First-principles data

[r2SCAN] YMgPd in P-62m, neutral Y vacancy, Y-rich: unrelaxed formation energy E_f = 2.84 eV
[r2SCAN] tetragonal Sr₃GeO₅ in I4cm, neutral Sr vacancy, 4a site (0, 0, 0), Sr-rich conditions: unrelaxed formation energy E_f = 8.99 eV
[r2SCAN] hexagonal SnNi₅La in P6₃/mmc, neutral Sn vacancy, Sn-rich limit (remark: ends as Ni on Sn's site beside a vacancy of Ni): unrelaxed formation energy E_f = 3.02 eV, Δμ_tot = 0.7 μ_B
[r2SCAN] Sr2Cu3O5 in Cmmm, neutral Cu vacancy, site 2c at 0.5 0 0.5, Cu-rich: unrelaxed formation energy E_f = 2.98 eV, Δμ_tot = 0.9 μ_B
[r2SCAN] chalcopyrite CuAlS2 in I-42d, neutral Cu vacancy, Cu-rich: unrelaxed formation energy E_f = 0.89 eV
[r2SCAN] BaSn in Cmcm, neutral Sn vacancy, Sn-rich: unrelaxed formation energy E_f = 2.11 eV
[r2SCAN] monoclinic BaIn₂P₄O₁₄ in C2/c, neutral Ba vacancy, Ba-rich limit: unrelaxed formation energy E_f = 12.17 eV, Δμ_tot = 2 μ_B
[r2SCAN] tetragonal TiZr₃Pb₄O₁₂ in I4mm, neutral Ti vacancy, Ti-rich limit (remark: Another defect let the crystal relax to a form that is 3 meV per atom lower, so the crystal is unstable at 0 K): unrelaxed formation energy E_f = 17.59 eV, Δμ_tot = 2 μ_B
[r2SCAN+U] orthorhombic Ni₂La₃O₇ in Cmcm, neutral La vacancy, 8g site at (0.18, 0.24, 0.25), under La-rich conditions: unrelaxed formation energy E_f = 11.99 eV, Δμ_tot = -3 μ_B
[r2SCAN+rVV10] monoclinic ZrS₃ in P2₁/m, neutral S vacancy, 2e (0.03, 0.25, 0.83), S-rich environment: unrelaxed formation energy E_f = 1.37 eV, Δμ_tot = 0.0 μ_B
[r2SCAN] tetragonal VHfGe in P4/nmm, neutral Ge vacancy, Ge-rich limit: unrelaxed formation energy E_f = 4.31 eV, Δμ_tot = 0.0 μ_B
[r2SCAN] monoclinic Dy₂O₃ in C2/m, neutral O vacancy, 2a site (0, 0, 0), O-rich conditions: unrelaxed formation energy E_f = 7.00 eV, change in total magnetization ΔM (4f moments not counted) = 0.0 μ_B
[r2SCAN] monoclinic Ta₃LaO₉ in P2₁/m, neutral Ta vacancy, 4f position, fractional coordinates 0.48, 0.01, 0.7, Ta-rich chemical potential: unrelaxed formation energy E_f = 19.76 eV, Δμ_tot = 1 μ_B
[r2SCAN+rVV10] HIO3 in P212121, neutral H vacancy, H-rich: unrelaxed formation energy E_f = 3.15 eV, Δμ_tot = 1 μ_B
[r2SCAN] hcp Ag in P63/mmc, neutral Ag vacancy, Ag-rich: unrelaxed formation energy E_f = 0.88 eV, Δμ_tot = 0.0 μ_B
[r2SCAN] monoclinic IrSrO₄ in C2/c, neutral Sr vacancy, Sr-rich limit: unrelaxed formation energy E_f = 9.44 eV, Δμ_tot = 0.0 μ_B
[r2SCAN+rVV10] cubic Al₃InSb₄ in P4̄3m, neutral In vacancy, In-rich limit: unrelaxed formation energy E_f = 3.48 eV, Δμ_tot = 1.1 μ_B
[r2SCAN+rVV10] tetragonal Zn₂TeSe in I4̄2d, neutral Zn vacancy, Zn-rich limit: unrelaxed formation energy E_f = 3.20 eV
[r2SCAN] orthorhombic CoTaP in Pnma, neutral Co vacancy, Co-rich limit: unrelaxed formation energy E_f = 1.02 eV, Δμ_tot = -2.8 μ_B
[r2SCAN+rVV10] orthorhombic BiSbS₃ in Pnma, neutral S vacancy, 4c position, (x, y, z) = (0.38, 0.25, 0.56), sulfur-rich environment: unrelaxed formation energy E_f = 2.07 eV, Δμ_tot = 0.0 μ_B
[r2SCAN] orthorhombic Nb₂HfC₂ in Immm, neutral C vacancy, C-rich limit: unrelaxed formation energy E_f = 2.76 eV, Δμ_tot = 0.0 μ_B
[r2SCAN] Sr8Cu3In4N5 in Immm, neutral In vacancy, site 4g at 0 0.35 0, In-rich: unrelaxed formation energy E_f = 1.03 eV, Δμ_tot = 0.0 μ_B
[r2SCAN] cubic BAs in F4̄3m, neutral As vacancy, As-rich limit: unrelaxed formation energy E_f = 6.13 eV, Δμ_tot = 1 μ_B
[r2SCAN] tetragonal V₂BiYO₈ in I4̄m2, neutral Y vacancy, Y-rich limit: unrelaxed formation energy E_f = 17.14 eV, Δμ_tot = 1 μ_B
[r2SCAN+rVV10] cubic AlIn₃Sb₄ in P4̄3m, neutral Al vacancy, Al-rich limit: unrelaxed formation energy E_f = 3.04 eV
[r2SCAN] Ag3AsS4 in I-42m, neutral Ag vacancy, site 4d at 0 0.5 0.25, Ag-rich: unrelaxed formation energy E_f = 1.17 eV
[r2SCAN] hexagonal Sn₃Y₅ in P6₃/mcm, neutral Y vacancy, under Y-rich growth conditions, lattice site 4d (1/3, 2/3, 0): unrelaxed formation energy E_f = 2.45 eV
[r2SCAN] cubic spinel Ga₂ZnO₄, neutral Ga vacancy, Ga-rich limit: unrelaxed formation energy E_f = 10.67 eV, Δμ_tot = 1 μ_B
[r2SCAN] LaCo4B in P6/mmm, neutral La vacancy, site 1a at 0 0 0, La-rich: unrelaxed formation energy E_f = 3.52 eV
[r2SCAN] wolframite-type WMgO₄, neutral W vacancy, W-rich limit: unrelaxed formation energy E_f = 19.53 eV, Δμ_tot = 0.0 μ_B
[r2SCAN] fergusonite LuNbO4 in C2/c, neutral Lu vacancy, Lu-rich: unrelaxed formation energy E_f = 16.91 eV, Δμ_tot = 1 μ_B
[r2SCAN] tetragonal Ag₂Y in I4/mmm, neutral Ag vacancy, Ag-rich limit: unrelaxed formation energy E_f = 1.27 eV, Δμ_tot = 0.0 μ_B